Task: estimate the DFT-r2SCAN result for tetragonal PtGd (I4_1/amd, #141).
Answer: density 12.81 g/cm³, energy above competing phases 31 meV/atom, cohesive energy 6.10 eV/atom and states at Fermi level 0.59 per eV per atom

Task: estimate the DFT-r2SCAN result for CaHgSn (P63mc).
Answer: density 7.56 g/cm³, energy above competing phases -43 meV/atom, cohesive energy 2.54 eV/atom and states at Fermi level 0.12 per eV per atom